Computed values

Co$_3$MnO$_8$ in P6$_3$mc by r2SCAN+U → Co c-axis RMS displacement at 298 K 0.057 Å, square root of the mean-square displacement (MSD) of Co along an axis normal to c at 298 K 0.050 Å, Mn c-axis RMS displacement at 298 K 0.053 Å, square root of the mean-square displacement (MSD) of Mn along an axis normal to c at 298 K 0.056 Å, O c-axis RMS displacement at 298 K 0.069 Å, square root of the mean-square displacement (MSD) of O along an axis normal to c at 298 K 0.064 Å
CoRh in Amm2 by AM05 → magnetization M 1.02 μ_B/atom
Ti$_3$BBi in P6$_3$/mmc by r2SCAN meta-GGA → ε$_2$^inter(3 eV) 13, ε$_2$^inter(5 eV) 12
alpha-Sn in Fd-3m, +3% shear strain between [001] and [110] by r2SCAN meta-GGA → nearest-neighbor distance averaged over all atoms 2.831 Å, shortest Sn–neighbor distance in the first coordination shell 2.831 Å, maximum first-shell Sn–neighbour separation r$_{max}$ 2.859 Å
SrIn$_2$ in P6$_3$/mmc by r2SCAN meta-GGA → ε$_2$^inter(3 eV) 13, ε$_2$^inter(5 eV) 3.3
CsSbO$_2$ in C2/c, (110) face, Cs-terminated, with O beneath, from the bulk band edges by r2SCAN meta-GGA → surface electron affinity χ 0.46 eV
Co2Si in Pnma by revTPSS → magnetization M 0.25 μ_B/atom
BiRhSe in P213, Bi vacancy, in the growth that favours it most by r2SCAN with HSE06 band edges → formation energy with the Fermi level at midgap 2.50 eV
BaCu$_2$O$_2$ in I4$_1$/amd, temperature: 300 by Boltzmann equation in PET-MAD, on a structure that the potential relaxed and DFT didn't → directionally averaged lattice contribution to the thermal conductivity at 300 K (MLFF + BTE) 2.43 W/mK, lattice thermal conductivity along the most conductive direction at 300 K from the Boltzmann transport equation with a machine-learned potential 2.74 W/mK, phonon thermal conductivity κ$_{ph}$ in the direction where it is lowest, from the Boltzmann equation with an ML potential at 300 K 1.79 W/mK, lattice thermal conductivity anisotropy ratio κ$_{max}$/κ$_{min}$ at 300 K (BTE, machine-learned potential) 1.53, average isotopically pure lattice thermal conductivity at 300 K (BTE, machine-learning potential) 2.44 W/mK, mean ratio of phonon linewidth to phonon frequency at 300 K from the Boltzmann equation with MLIP force constants 4.66 %
BaPbCd$_2$F$_8$ in I-4m2 by r2SCAN shifted to the HSE06 gap → energy at which direct absorption first reaches 1 per micrometre 5.95 eV, calculated energy difference ΔE (absorption onset minus band gap) 0.63 eV, energy at which direct absorption first reaches 10 per micrometre 5.95 eV, optical absorption coefficient for vertical transitions at a wavelength of 589 nm 0.00 per μm, ideal solar conversion efficiency of a 0.5 micron thick PV cell without phonon-assisted absorption 0.0 %
Ga$_3$AlN$_4$ in Pm, missing aluminum atom by r2SCAN with HSE06 band edges → number of unpaired electrons in the -2 charge state 1, number of unpaired electrons in the -3 charge state 0.00
RbSbS$_2$ in P-1, phosphorus substituting for sulfur (site 3 of 4), 1 in 16 by PBEsol+D3(BJ) → calculated widest DOS gap near the Fermi level E$_F$ 1.416 eV, calculated E$_{LUMO}$ − E$_{HOMO}$ 0.376 eV